rhombohedral PtNiTe<sub>2</sub> (space group R3m, #160) / r2SCAN+rVV10 / Ni 3d PDOS at E<sub>F</sub> (states/eV/Ni atom) 0.37 / Pt 5d PDOS at E<sub>F</sub> (states/eV/Pt atom) 0.31 / Te 5s PDOS at E<sub>F</sub> (states/eV/Te atom) 0.020 / Te 5p PDOS at E<sub>F</sub> (states/eV/Te atom) 0.51
orthorhombic ZnBa<sub>3</sub> (space group Cmcm, #63) / r2SCAN+rVV10 / Ba 5d PDOS at E<sub>F</sub> (states/eV/Ba atom) 0.78 / Zn 3d PDOS at E<sub>F</sub> (states/eV/Zn atom) 0.004
orthorhombic SnCo<sub>2</sub>Y<sub>6</sub> (space group Immm, #71) / r²SCAN / Y 4d PDOS at E<sub>F</sub> (states/eV/Y atom) 0.51 / Co 3d PDOS at E<sub>F</sub> (states/eV/Co atom) 0.48 / Sn 5s PDOS at E<sub>F</sub> (states/eV/Sn atom) 0.013 / Sn 5p PDOS at E<sub>F</sub> (states/eV/Sn atom) 0.12
tetragonal AmOI (space group P4/nmm, #129) / r2SCAN+rVV10 / Am 6d PDOS at E<sub>F</sub> (states/eV/Am atom) 0.035 / Am 5f PDOS at E<sub>F</sub> (states/eV/Am atom) 0.72 / O 2p PDOS at E<sub>F</sub> (states/eV/O atom) 0.10 / I 5p PDOS at E<sub>F</sub> (states/eV/I atom) 0.037
Ba5AgZn2 (space group I4/mcm) / r²SCAN / Ba 5d PDOS at E<sub>F</sub> (states/eV/Ba atom) 1.08 / Ag 4d PDOS at E<sub>F</sub> (states/eV/Ag atom) 0.031 / Zn 3d PDOS at E<sub>F</sub> (states/eV/Zn atom) 0.007
tetragonal Ga<sub>6</sub>ZnBa (space group P4/mmm, #123) / r²SCAN / Ba 5d PDOS at E<sub>F</sub> (states/eV/Ba atom) 0.23 / Zn 3d PDOS at E<sub>F</sub> (states/eV/Zn atom) 0.010 / Ga 4s PDOS at E<sub>F</sub> (states/eV/Ga atom) 0.050 / Ga 4p PDOS at E<sub>F</sub> (states/eV/Ga atom) 0.23
monoclinic Pt<sub>4</sub>Pd<sub>5</sub>V<sub>2</sub> (space group P2/m, #10) / r²SCAN / V 3d PDOS at E<sub>F</sub> (states/eV/V atom) 1.18 / Pd 4d PDOS at E<sub>F</sub> (states/eV/Pd atom) 0.68 / Pt 5d PDOS at E<sub>F</sub> (states/eV/Pt atom) 0.61
monoclinic CoSc<sub>2</sub>GeSi (space group C2/m, #12) / r²SCAN / Sc 3d PDOS at E<sub>F</sub> (states/eV/Sc atom) 0.77 / Co 3d PDOS at E<sub>F</sub> (states/eV/Co atom) 0.60 / Ge 4s PDOS at E<sub>F</sub> (states/eV/Ge atom) 0.013 / Ge 4p PDOS at E<sub>F</sub> (states/eV/Ge atom) 0.13 / Si 3p PDOS at E<sub>F</sub> (states/eV/Si atom) 0.19